| compound | space group | system | method | remark | result |
|---|---|---|---|---|---|
| Ni₅RhPt₆ | #71 | - | r2SCAN meta-GGA | - | ħω_p 5.29 eV; Fermi-surface rms average of vF 4.12 ×10⁵ m/s; resistivity–mean free path product (ρλ) 8.41 ×10⁻¹⁶ Ω m²; plasma frequency along the direction where it is lowest 5.08 eV; plasma frequency along the direction where it is highest 5.65 eV; resistivity–mean free path product along the best axis 7.53 ×10⁻¹⁶ Ω m² |
| SrGa3Al | I4mm | - | r2SCAN meta-GGA | - | formation enthalpy -0.43 eV/atom |
| Na2Cu3Ge4O12 | P-1 | - | HSE06 hybrid DFT | - | calculated bandgap energy 3.90 eV |
| TeO2 | Aea2 | - | r2SCAN+D3(BJ) | doubtful | avg. NN distance rNN 1.907 Å; b-axis lattice constant 5.666 Å; cell length c 4.941 Å; mean distance between the tellurium site and the 2 closest atoms 1.907 Å |
| Ag₄Zn₂Al₃ | #12 | - | r2SCAN meta-GGA | - | DOS at EF 0.25 per eV per atom |
| MgPd₂Ag₆ | #12 | - | r2SCAN meta-GGA | - | electric field gradient Vzz at Mg 0.82 ×10²¹ V/m²; asymmetry parameter of the electric field gradient at Mg 0.21; Mg quadrupolar coupling constant CQ (absolute value) 3.96 MHz; maximum magnesium nuclear quadrupole resonance (NQR) frequency 1.18 MHz; electric field gradient Vzz at Pd -2.82 ×10²¹ V/m²; asymmetry parameter of the electric field gradient at Pd 0.13 |
| Mn₃Al₂B₂ | #65 | (0 1 0)-oriented surface, outermost layer half a layer of Mn, subsurface Al | r2SCAN meta-GGA | - | average surface stress (fxx + fyy)/2 (positive in tension) 2.8 N/m |
| crystalline AlHf on amorphous HfSiO4 with 4.5 O/nm² between them | - | - | r2SCAN with HSE06 band edges | a learned potential made the glass; doubtful | p-type Schottky barrier 4.829 eV |